Q: What does HSE06 give for BaSrLaAlO5 in Pbcm?
A: The E_form is -3.14 eV atom⁻¹.

Task: estimate the r²SCAN result for Mg2Ni3Ge2 in Pmma.
Answer: E_form -0.32 eV atom⁻¹

Task: estimate the LDA result for InAl3SbAs3 in P1 (remark: doubtful: it includes the strain energy of another functional's geometry).
Answer: E_form -0.30 eV atom⁻¹

Q: What does r²SCAN give for Mn6GaSnC2 in P4/mmm?
A: The E_form is -0.13 eV atom⁻¹.

Task: estimate the mBEEF result for Fe6Co2MnNi in P4mm (remark: doubtful: it includes the strain energy of another functional's geometry).
Answer: E_form -0.06 eV atom⁻¹

Q: What does HSE06 give for RhSbSe in P213?
A: The E_form is -0.78 eV atom⁻¹.

Task: estimate the r2SCAN+U result for GaVF3 in Pm-3m.
Answer: E_form -2.38 eV atom⁻¹

Q: What does r2SCAN+rVV10 give for BiAsS3 in P21/m?
A: The E_form is -0.26 eV atom⁻¹.